First-principles data

Within DFT-r2SCAN, K2Cd2Si2O7 (space group P-31m) is found to have a volume of the conventional unit cell of 169.4 Å³, a number of atoms in the cell of 13 and a volume per atom of 13.03 Å³.
CdHg4Se5 (space group #82) was studied in revTPSS, where its volume of the conventional unit cell equals 596.4 Å³ and its number of formula units Z equals 2.
IrSn2 (space group #140) was studied in DFT-r2SCAN, where its volume of the conventional unit cell equals 239.1 Å³ and its number of atoms in the cell equals 12.
CdGa2SiAs4 (space group #121) was studied in DFT-r2SCAN, where its volume of the conventional unit cell equals 373.9 Å³ and its number of formula units Z equals 2.
GeSb2SeTe3 (space group #44) was studied in PET-OMat-S (machine-learned potential), where its volume of the conventional unit cell equals 456.3 Å³ and its number of atoms in the cell equals 14.
Cs2InCrI3Cl3 (space group Fmm2) was studied in MACE-MPA-0 (machine-learned potential), where its volume of the conventional unit cell (40 atoms) equals 1569 Å³.
Zr4V3CrAs4 (space group Pm) was studied in DFT-r2SCAN, where its volume of the conventional unit cell equals 201.2 Å³ and its number of formula units Z equals 1.
HfZrTa2Si2 (space group #107) was studied in PET-OMat-S (machine-learned potential), where its volume of the conventional unit cell equals 217.1 Å³ and its number of formula units Z equals 2.
SnGe3Se3Te (space group #6) was studied in rVV10, where its volume of the conventional unit cell (8 atoms) equals 218.1 Å³.
Within DFT-r2SCAN, CaMg2Ga2Sn2 (space group #71) is found to have a volume of the conventional unit cell of 333.6 Å³, a number of atoms in the cell of 14 and a volume per atom of 23.83 Å³.
SrAgRhF6 (space group #149) was studied in DFT-r2SCAN, where its volume of the conventional unit cell equals 143.2 Å³ and its number of atoms in the cell equals 9.
Within rigid-ion Morse (force field), ilmenite-type ZnSiO3 (space group R-3) is found to have a volume of the conventional unit cell (hexagonal axes) of 272.1 Å³, a number of formula units Z of 6 and a volume per atom of 9.069 Å³.